DFT results

DFT (PBE) run on ReOs (Pmma) finished: unit cell volume = 58.32 Å³, number of formula units Z = 2, volume per atom = 14.58 Å³
HSEsol run on Sc4Au6CuPd (I4mm) finished: unit cell volume (Z = 2) = 414.2 Å³
optB88-vdW run on BaPtAs2 (P2/m) finished: unit cell volume (Z = 1) = 102.6 Å³
optB88-vdW run on CuI (C2/m) finished: unit cell volume (Z = 4) = 251.8 Å³
LDA+U run on Au3PSe4 (I-42m) finished: unit cell volume (16 atoms) = 373.1 Å³, volume per atom = 23.32 Å³
PBE+D3(BJ) run on Ag2ZnSiO4 (P-3m1) finished: unit cell volume (Z = 1) = 99.76 Å³
PET-MAD-S 1.6+D3(BJ) (machine-learned potential) run on BaLaSe2F (P4/nmm) finished: unit cell volume (10 atoms) = 279.3 Å³, volume per atom = 27.93 Å³
PET-OMat-S (machine-learned potential) run on Zr2CoNi (P21/m) finished: unit cell volume = 131.7 Å³, number of atoms in the cell = 8
r²SCAN+D3(BJ) run on In3As2 (R-3m) finished: unit cell volume (hexagonal axes, Z = 3) = 357.2 Å³, volume per atom = 23.81 Å³
r²SCAN+rVV10 run on Sc(IO3)3 (R-3) finished: unit cell volume (hexagonal axes) = 1139 Å³, number of formula units Z = 6, volume per atom = 14.60 Å³
r²SCAN+rVV10 run on Cs2LiAgPo2 (P-4m2) finished: unit cell volume (6 atoms) = 222.2 Å³
PET-OMat-S (machine-learned potential) run on Si6Sn5Ge (P31m) finished: unit cell volume (12 atoms) = 321.8 Å³
DFT (r2SCAN) run on Pt3Ge (I4/mcm) finished: unit cell volume (16 atoms) = 244.3 Å³
r²SCAN+rVV10 run on Ba2TeS4 (P21/m) finished: unit cell volume = 402.8 Å³, number of atoms in the cell = 14, volume per atom = 28.77 Å³
HSEsol run on NaLiMg3Zn3Be4Sc2Se14 (Pm) finished: unit cell volume = 573.2 Å³, number of atoms in the cell = 28, volume per atom = 20.47 Å³
DFT (r2SCAN) run on Zr2RuGa3 (P63/mmc) finished: unit cell volume = 200.3 Å³, number of atoms in the cell = 12
DFT (PBEsol) run on BaTi2SnO6 (Fm-3m) finished: unit cell volume = 487.9 Å³, number of atoms in the cell = 40
DFT (r2SCAN) run on Sc3Fe (Cmcm) finished: unit cell volume = 332.8 Å³, number of atoms in the cell = 16
r²SCAN+D3(BJ)-ATM run on LuOBr (P4/nmm) finished: unit cell volume = 117.9 Å³, number of formula units Z = 2
DFT (PBEsol) run on Ba2CeTiO6 (P4/mmm) finished: unit cell volume = 148.5 Å³, number of formula units Z = 1
BEEF-vdW run on CaCdAl4Ge2 (R-3m) finished: unit cell volume (hexagonal axes, Z = 3) = 530.4 Å³
rev-vdW-DF2 run on S (Pnnm) finished: unit cell volume (24 atoms) = 605.8 Å³
r²SCAN+rVV10 run on B1 YS finished: unit cell volume (8 atoms) = 167.2 Å³
DFT (PBEsol) run on InGaAl2N4 (Cm) finished: unit cell volume = 190.1 Å³, number of formula units Z = 2
DFT (r2SCAN) run on La3Y3Zn3Al2Ga (Imm2) finished: unit cell volume (Z = 2) = 603.4 Å³
DFT (r2SCAN) run on Sc2Zr3Co2 (C2/m) finished: unit cell volume = 277.2 Å³, number of formula units Z = 2, volume per atom = 19.80 Å³
hybrid DFT (HSE06) run on WPtCu (P4/nmm) finished: unit cell volume (Z = 2) = 85.50 Å³, volume per atom = 14.25 Å³
DFT (PBEsol) run on MnFePdNi (Pmm2) finished: unit cell volume (Z = 1) = 50.13 Å³
DFT (PBE) run on Mo (I4/mmm) finished: unit cell volume = 32.25 Å³, number of atoms in the cell = 2
AM05+U run on LaMn2Sb2 (P-3m1) finished: unit cell volume = 123.7 Å³, number of formula units Z = 1, volume per atom = 24.75 Å³
MACE-MPA-0 (machine-learned potential) run on MnB (I41/amd) finished: unit cell volume (16 atoms) = 125.1 Å³
DFT (r2SCAN) run on SrNiCu4 (Cmmm) finished: unit cell volume (12 atoms) = 182.6 Å³